Computed values

Compound	Space group	Method	Density-of-states mass of conduction electrons [mₑ]	N_c at 300 K [per cm³]	E(next same-spin CB) − E(lowest CB) [eV]	Hole DOS effective mass [mₑ]	Effective density of states in the valence band at 300 K [per cm³]	Splitting between the top valence band and the next same-spin band [eV]
Fe4O12P3	C2/c	r2SCAN+U	17	1.7e+21	0.00	22	2.6e+21	0.00